First-principles data

When MgPH (C2) is calculated with HSE06, the volume of the unit cell is 671.8 Å³ and the number of formula units Z is 12.
We ran r2SCAN+U on K₃Cu₂Mn₂F₁₂ (P2) and found that its unit cell volume is 263.3 Å³ and its number of formula units Z is 1.
When VCoIr (P2₁/m) is calculated with r2SCAN, the volume of the unit cell is 76.92 Å³, the number of formula units Z is 2 and the volume per atom is 12.82 Å³.
When CeRu₂CP (Cmcm) is calculated with PET-OMat-S (machine-learned potential), the volume of the conventional unit cell is 302.5 Å³ and the number of formula units Z is 4.
When Mg₃La₃Cu₃As₂P₄ (Cm) is calculated with PET-MAD-S 1.6 (machine-learned potential), the volume of the unit cell (30 atoms) is 636.2 Å³.
We ran r2SCAN on CuGa2Si2N5 (P21) and found that its unit cell volume is 207.4 Å³, its number of atoms in the cell is 20 and its volume per atom is 10.37 Å³.
When A15 Nb₃Sb is calculated with PBEsol, the cell volume V (Z = 2) is 143.4 Å³.
When ordered Hg₀.₄Zn₀.₆Se₀.₂Te₀.₈ (Cm) is calculated with r2SCAN, the cell volume V (20 atoms) is 601.1 Å³.
We ran r2SCAN on IrZn₂ (Cmcm) and found that its unit cell volume (12 atoms) is 164.0 Å³.
When Ba₂AuS₃ (Immm) is calculated with r2SCAN+rVV10, the unit cell volume (12 atoms) is 332.2 Å³.
When Cs₂GeClBr₃ (Immm) is calculated with r2SCAN, the unit cell volume is 526.1 Å³ and the number of atoms in the cell is 14.
We ran PBE on NaLiNi₆Ge₄ (Immm) and found that its cell volume is 344.2 Å³ and its number of formula units Z is 2.
When ordered CuBTe₀.₂₅S₀.₂₅Se₁.₅ (P1) is calculated with PET-OMAD-S (machine-learned potential), the unit cell volume (16 atoms) is 267.0 Å³ and the volume per atom is 16.69 Å³.
When CaZrSi2O7 (C2) is calculated with MACE-MPA-0 (machine-learned potential), the volume of the unit cell (Z = 2) is 283.5 Å³.
When AgZnVS4 (I-4) is calculated with PBEsol, the unit cell volume is 305.6 Å³ and the number of atoms in the cell is 14.
We ran r2SCAN on Sn₃Zn₃Se₄Te₂ (P3m1) and found that its unit-cell volume is 383.9 Å³ and its number of atoms in the cell is 12.
When SiAs (Cmc2₁) is calculated with r2SCAN+rVV10, the conventional cell volume (Z = 24) is 1104 Å³ and the volume per atom is 23.00 Å³.
We ran r2SCAN+rVV10 on KSrBi(BO3)2 (P21/m) and found that its unit cell volume (Z = 2) is 300.1 Å³ and its volume per atom is 13.64 Å³.
We ran r2SCAN on Ba₂Mg₃AgGe₄ (P-4m2) and found that its conventional cell volume (Z = 1) is 243.5 Å³.
We ran HSE06 on Ti₄CuAgAl₆ (C2/m) and found that its unit cell volume is 374.5 Å³ and its number of formula units Z is 2.
We ran r2SCAN on WNi₂Pt₂ (C2/m) and found that its cell volume V (Z = 2) is 134.0 Å³.
We ran r2SCAN+SOC on Fr2CaZnI6 (P-3m1) and found that its conventional cell volume (10 atoms) is 441.3 Å³.
We ran r2SCAN on Sc5SbTe4 (Immm) and found that its cell volume V is 509.9 Å³, its number of atoms in the cell is 20 and its volume per atom is 25.49 Å³.
When ordered In₀.₅Al₀.₅As₀.₅Sb₀.₅ (P3m1) is calculated with PET-OMat-S (machine-learned potential), the cell volume (4 atoms) is 119.4 Å³ and the volume per atom is 29.86 Å³.